Simulation summary

When K4PaO5 (P-1) is calculated with r2SCAN shifted to the HSE06 gap, the n∞ is 2.08, the high-frequency dielectric constant is 4.31, the refractive index at a wavelength of 589 nm is 1.92, the Δn(λ → ∞) is 0.200, the birefringence Δn at 589 nm is 0.914 and the direct absorption edge (α = 1 μm⁻¹) is 1.08 eV.
We ran r2SCAN shifted to the HSE06 gap on EuHfO3Cl (C2/m) and found that its n∞ is 1.90, its high-frequency dielectric constant is 3.60, its refractive index at a wavelength of 589 nm is 1.95, its Δn(λ → ∞) is 0.090, its birefringence Δn at 589 nm is 0.127 and its V-number is 17.
When CsCuTcBr6 (P312) is calculated with r2SCAN+rVV10 shifted to the HSE06 gap, the n∞ is 2.21, the high-frequency dielectric constant is 4.88, the refractive index at a wavelength of 589 nm is 1.75, the Δn(λ → ∞) is 0.423, the birefringence Δn at 589 nm is 0.437 and the direct absorption edge (α = 1 μm⁻¹) is 1.44 eV.
We ran r2SCAN+rVV10 shifted to the HSE06 gap on In2AlCrTe6 (C2/c) and found that its n∞ is 3.60, its high-frequency dielectric constant is 13.0, its refractive index at a wavelength of 589 nm is 3.86, its Δn(λ → ∞) is 0.294, its birefringence Δn at 589 nm is 0.591 and its direct absorption edge (α = 1 μm⁻¹) is 0.86 eV.
When C28H20Fe2N4O20Sr (P-1) is calculated with r2SCAN+rVV10 shifted to the HSE06 gap, the n∞ is 1.73, the high-frequency dielectric constant is 3.00, the refractive index at a wavelength of 589 nm is 1.77, the Δn(λ → ∞) is 0.190, the birefringence Δn at 589 nm is 0.203 and the V-number is 27.
We ran r2SCAN shifted to the HSE06 gap on Ba3U2P2O5 (I4/mmm) and found that its n∞ is 2.56, its high-frequency dielectric constant is 6.54, its refractive index at a wavelength of 589 nm is 3.15, its Δn(λ → ∞) is 0.467, its birefringence Δn at 589 nm is 0.996 and its direct absorption edge (α = 1 μm⁻¹) is 1.80 eV.
When BPS4 (I222) is calculated with r2SCAN+rVV10 shifted to the HSE06 gap, the n∞ is 2.17, the high-frequency dielectric constant is 4.71, the refractive index at a wavelength of 589 nm is 2.24, the Δn(λ → ∞) is 0.334, the birefringence Δn at 589 nm is 0.366 and the V-number is 22.
When TlAcTeO6 (P-31c) is calculated with r2SCAN shifted to the HSE06 gap, the n∞ is 1.93, the high-frequency dielectric constant is 3.72, the refractive index at a wavelength of 589 nm is 1.97, the Δn(λ → ∞) is 0.065, the birefringence Δn at 589 nm is 0.071 and the V-number is 31.
We ran r2SCAN+rVV10 shifted to the HSE06 gap on YSbSe3 (P21/m) and found that its n∞ is 3.03, its high-frequency dielectric constant is 9.15, its refractive index at a wavelength of 589 nm is 3.51, its Δn(λ → ∞) is 0.280, its birefringence Δn at 589 nm is 0.663 and its direct absorption edge (α = 1 μm⁻¹) is 1.75 eV.
When BiGaO3 (Cm) is calculated with r2SCAN shifted to the HSE06 gap + spin-orbit coupling, the n∞ is 2.26, the high-frequency dielectric constant is 5.11, the refractive index at a wavelength of 589 nm is 2.35, the Δn(λ → ∞) is 0.159, the birefringence Δn at 589 nm is 0.192 and the V-number is 19.
We ran r2SCAN+U+rVV10 shifted to the HSE06 gap on InSn2VCl8 (P-1) and found that its n∞ is 2.08, its high-frequency dielectric constant is 4.32, its refractive index at a wavelength of 589 nm is 2.19, its Δn(λ → ∞) is 0.123, its birefringence Δn at 589 nm is 0.189 and its direct absorption edge (α = 1 μm⁻¹) is 2.29 eV.
We ran r2SCAN+rVV10 shifted to the HSE06 gap on C7H10O6 (P21) and found that its n∞ is 1.59, its high-frequency dielectric constant is 2.53, its refractive index at a wavelength of 589 nm is 1.60, its Δn(λ → ∞) is 0.097, its birefringence Δn at 589 nm is 0.103 and its V-number is 69.
When Mg14ZnNiO16 (P4/mmm) is calculated with r2SCAN+U shifted to the HSE06 gap, the n∞ is 1.72, the high-frequency dielectric constant is 2.94, the refractive index at a wavelength of 589 nm is 1.73, the Δn(λ → ∞) is 0.012, the birefringence Δn at 589 nm is 0.013 and the V-number is 63.
We ran r2SCAN+rVV10 shifted to the HSE06 gap on C26H28CoF2N4O10 (P-1) and found that its n∞ is 1.66, its high-frequency dielectric constant is 2.76, its refractive index at a wavelength of 589 nm is 1.69, its Δn(λ → ∞) is 0.284, its birefringence Δn at 589 nm is 0.305 and its V-number is 41.
We ran r2SCAN+rVV10 shifted to the HSE06 gap on NaScPuBr6 (P-31c) and found that its n∞ is 2.45, its high-frequency dielectric constant is 6.00, its refractive index at a wavelength of 589 nm is 1.64, its Δn(λ → ∞) is 1.056, its birefringence Δn at 589 nm is 1.088 and its direct absorption edge (α = 1 μm⁻¹) is 0.96 eV.
When Rb3ReH8 (I-42m) is calculated with r2SCAN shifted to the HSE06 gap, the n∞ is 1.79, the high-frequency dielectric constant is 3.22, the refractive index at a wavelength of 589 nm is 1.84, the Δn(λ → ∞) is 0.034, the birefringence Δn at 589 nm is 0.046 and the V-number is 25.